Formula & Symmetry & Case & Functional & Result \\
\hline
GaCaSr$_{2}$N$_{3}$ & #123 & +3.6% shear, axes [110] and [001] & PBEsol & strain energy E$_{s}$ 2.379 meV per atom; shear stress 1.187 GPa \\
BaSrCa2O2Te2 & P3m1 & +2.4% biaxial strain in the (0001) plane & r2SCAN & strain energy E$_{s}$ 5.445 meV per atom; half-trace of the in-plane stress tensor (compression negative) 1.181 GPa \\